Computed values

- Hf2ZrTaN4 in I-4m2: DFT (PBEsol) unit-cell volume (16 atoms) 179.8 Å³, volume per atom 11.24 Å³
- LaMgPt in P-62m, no. 189: DFT (r2SCAN) unit-cell volume (9 atoms) 211.8 Å³
- W2B in I4/mcm, no. 140: PET-OMAD-S (machine-learned potential) unit-cell volume (Z = 4) 145.9 Å³, volume per atom 12.16 Å³
- Ca5Ni4V6O24 in I4122: r2SCAN+U+rVV10 unit-cell volume 1863 Å³, number of formula units Z 4
- BaNiBeP2 in I-4m2, no. 119: DFT (PBEsol) unit-cell volume 172.9 Å³, number of atoms in the cell 10
- Ge2BiAsTe5 in Cm, no. 8: hybrid DFT (HSE06) unit-cell volume 568.0 Å³, number of atoms in the cell 18
- LaNb3WO12 in Pm: DFT (r2SCAN) unit-cell volume (17 atoms) 240.6 Å³
- BeMn(OH)4 in P21, no. 4: DFT (PBE) unit-cell volume 191.8 Å³, number of formula units Z 2, volume per atom 9.590 Å³
- α-CsCl in Pm-3m: DFT (PBEsol) unit-cell volume (2 atoms) 67.38 Å³, volume per atom 33.69 Å³
- Li3Mn4O7 in R3, no. 146: DFT (r2SCAN) unit-cell volume (hexagonal axes, 42 atoms) 380.1 Å³
- Ti2Ag3 in P4/nmm, no. 129: DFT (r2SCAN) unit-cell volume (10 atoms) 169.3 Å³
- KLa(SO4)2·H2O in P3221: DFT (r2SCAN) unit-cell volume 595.8 Å³, number of atoms in the cell 45, volume per atom 13.24 Å³
- RuRhAl2 in Fm-3m: DFT (r2SCAN) unit-cell volume 210.7 Å³, number of formula units Z 4
- BiSb in P2/m, no. 10: PET-OMat-S (machine-learned potential) unit-cell volume (12 atoms) 415.5 Å³, volume per atom 34.63 Å³
- Sr2HfZrSb4 in P2/m, no. 10: DFT (r2SCAN) unit-cell volume 242.2 Å³, number of atoms in the cell 8
- Mg2Ir2P in P4/mbm, no. 127: r2SCAN+SOC unit-cell volume (Z = 2) 160.2 Å³
- Cs2Ge2I3Br3 in Cm, no. 8: PET-OMat-S+D3(BJ) (machine-learned potential) unit-cell volume 791.8 Å³, number of atoms in the cell 20, volume per atom 39.59 Å³
- LuNbO4 in I41/amd, no. 141: WC unit-cell volume 334.8 Å³, number of atoms in the cell 24
- Ba2PbUO6 in Fm-3m, no. 225: DFT (r2SCAN) unit-cell volume 719.8 Å³, number of formula units Z 4, volume per atom 17.99 Å³
- Mg4TeSeS2 in Cm: SevenNet-l3i5 (machine-learned potential) unit-cell volume 425.3 Å³, number of atoms in the cell 16
- CaZn2SnSi in I-4m2, no. 119: SevenNet-0 (machine-learned potential) unit-cell volume 209.4 Å³, number of formula units Z 2, volume per atom 20.94 Å³
- K2PdP2 in Immm, no. 71: DFT (PBE) unit-cell volume 227.6 Å³, number of atoms in the cell 10, volume per atom 22.76 Å³
- In4TeSe2S in Cm, no. 8: rVV10 unit-cell volume 503.4 Å³, number of formula units Z 2
- ScVO4 in Cmcm, no. 63: r2SCAN+D3(BJ) unit-cell volume (Z = 4) 308.3 Å³
- Ce2O2Cl5 in Cmmm, no. 65: MS0 unit-cell volume 485.9 Å³, number of formula units Z 2, volume per atom 26.99 Å³
- Ti2W4Tc in Amm2, no. 38: DFT (r2SCAN) unit-cell volume (Z = 4) 435.4 Å³
- BaSrZnCd3Al2Si2 in P1, no. 1: PET-OMAD-S (machine-learned potential) unit-cell volume 223.1 Å³, number of atoms in the cell 10
- CuAt in F-43m, no. 216: PET-MAD-S 1.6 (machine-learned potential) unit-cell volume 238.4 Å³, number of atoms in the cell 8
- Ba2TaNbO7 in Cm: MACE-MPA-0+D3(BJ) (machine-learned potential) unit-cell volume (22 atoms) 454.7 Å³
- cubic BaF2 in Fm-3m, no. 225: DFT (r2SCAN) unit-cell volume (12 atoms) 237.6 Å³
- Y4SiSe3 in Pm-3m: DFT (r2SCAN) unit-cell volume (Z = 1) 193.4 Å³
- 3R-CuCrO2: DFT (PBE) unit-cell volume (hexagonal axes, 12 atoms) 134.3 Å³